- KLaSi(CN2)4 in P21212: r2SCAN+rVV10 net moment 0.00 μB/formula unit
- Cs2Mn3Se4 in Ibam: r2SCAN net moment 0.00 μB/formula unit
- Heusler MnCo2Si in Fm-3m: r2SCAN net moment 5.0 μB/formula unit
- CuCsF6 in R-3m: r2SCAN net moment 0.00 μB/formula unit
- Sn2CaN2 in P-3m1: PBEsol net moment 0.00 μB/formula unit
- Cr2YSi2 in I4/mmm: mBEEF net moment 0.00 μB/formula unit
- CuHgCl3 in P21/m: r2SCAN+rVV10 net moment 0.00 μB/formula unit
- ZrSrGeO5 in C2/c: HSE06 net moment 0.00 μB/formula unit
- Ni3La2 in Cmce: r2SCAN net moment 0.00 μB/formula unit
- GaMnZrC in P-6m2: MS1 (remark: another spin order may be lower) net moment 1.46 μB/formula unit
- Co7Ir3 in P3m1: PBEsol (remark: doubtful: the run may have ended in a false, metastable or unconverged electronic or spin state; another spin order may be lower) net moment 10.03 μB/formula unit
- LaCoPO in P4/nmm: r2SCAN (remark: the magnetic order is undecided) net moment 0.58 μB/formula unit